{"compound": "ZrO₂ (zirconium(IV) oxide)", "space_group": "P4₂/nmc, #137", "method": "r²SCAN+D3", "unit cell volume (6 atoms) [Å³]": 67.14}
{"compound": "Ru3Co3Ni2", "space_group": "Pmm2", "method": "r2SCAN", "remark": "doubtful", "volume of the unit cell [Å³]": 95.26, "number of atoms in the cell": 8}
{"compound": "NbTa₃Si₂", "space_group": "Cmmm, #65", "method": "r2SCAN", "conventional cell volume [Å³]": 385.9, "number of formula units Z": 4}
{"compound": "monoclinic benzene (C6H6)", "space_group": "P21/c", "method": "HSE06+D3", "conventional cell volume [Å³]": 229.0, "number of atoms in the cell": 24}
{"compound": "PdPtSi₂", "space_group": "Pmn2₁, #31", "method": "PBEsol", "volume of the conventional unit cell [Å³]": 117.6, "number of formula units Z": 2}
{"compound": "Ag2InGaTe4", "space_group": "I-4", "method": "r2SCAN", "unit cell volume [Å³]": 518.1, "number of atoms in the cell": 16, "volume per atom [Å³]": 32.38}
{"compound": "Mg", "space_group": "Fm-3m", "method": "PBEsol+D3(BJ)", "volume of the conventional unit cell (4 atoms) [Å³]": 85.82}
{"compound": "Al₄Cu₂Ni", "space_group": "I4/mmm, #139", "method": "MACE-MPA-0 (machine-learned potential)", "volume of the unit cell [Å³]": 198.6, "number of formula units Z": 2, "volume per atom [Å³]": 14.19}
{"compound": "ordered Ge₀.₅Si₀.₅O₂", "space_group": "P2₁, #4", "method": "SevenNet-0 (machine-learned potential)", "cell volume V [Å³]": 186.1, "number of atoms in the cell": 12}
{"compound": "Cs3RbNa2As2", "space_group": "P3m1", "method": "r2SCAN", "unit cell volume (8 atoms) [Å³]": 316.3}
{"compound": "MoHfS₃Te", "space_group": "P3m1, #156", "method": "LDA", "unit-cell volume (6 atoms) [Å³]": 120.5, "volume per atom [Å³]": 20.08}
{"compound": "GaAlIn₂N₄", "space_group": "Cm, #8", "method": "PET-OMat-S (machine-learned potential)", "unit-cell volume [Å³]": 215.7, "number of formula units Z": 2, "volume per atom [Å³]": 13.48}
{"compound": "NbTa4Mo", "space_group": "P3m1", "method": "r²SCAN+rVV10", "cell volume [Å³]": 105.1, "number of formula units Z": 1}
{"compound": "AlZr₃O", "space_group": "Cmcm, #63", "method": "SevenNet-l3i5 (machine-learned potential)", "volume of the conventional unit cell [Å³]": 358.2, "number of atoms in the cell": 20}
{"compound": "AuRh", "space_group": "I4₁/amd, #141", "method": "HSE06", "cell volume V [Å³]": 125.3, "number of atoms in the cell": 8, "volume per atom [Å³]": 15.67}
{"compound": "Zr₂TiHfSe₈", "space_group": "I4̄2m, #121", "method": "MACE-MPA-0 (machine-learned potential)", "unit cell volume [Å³]": 577.2, "number of formula units Z": 2}
{"compound": "EuCaSrO₃", "space_group": "C2/c, #15", "method": "r2SCAN", "unit-cell volume (24 atoms) [Å³]": 378.5}
{"compound": "LiMn2InTe4", "space_group": "I-42m", "method": "MACE-MPA-0 (machine-learned potential)", "cell volume V (16 atoms) [Å³]": 530.3}
{"compound": "AlN (aluminium nitride)", "method": "SevenNet-0 (machine-learned potential)", "volume of the conventional unit cell (4 atoms) [Å³]": 42.48}
{"compound": "In6AlAs6P", "space_group": "R3m", "method": "PBEsol", "volume of the unit cell (hexagonal axes) [Å³]": 1135, "number of atoms in the cell": 42, "volume per atom [Å³]": 27.03}
{"compound": "AlCo₂Ta₂As", "space_group": "Pmm2, #25", "method": "MACE-MPA-0 (machine-learned potential)", "volume of the conventional unit cell [Å³]": 93.97, "number of atoms in the cell": 6}
{"compound": "Ag16BiCu8P7S32", "space_group": "I-4", "method": "r²SCANh", "unit cell volume (Z = 2) [Å³]": 2609}
{"compound": "SnNiC", "space_group": "F4̄3m, #216", "method": "PBEsol", "cell volume (12 atoms) [Å³]": 166.8}
{"compound": "ordered Ga₀.₂₅Sc₀.₅In₀.₂₅N", "space_group": "P1, #1", "method": "PET-MAD-S 1.6+D3(BJ) (machine-learned potential)", "remark": "doubtful: it relaxed to a cell whose proportions differ from the given one's by over 8%", "volume of the conventional unit cell (16 atoms) [Å³]": 213.0}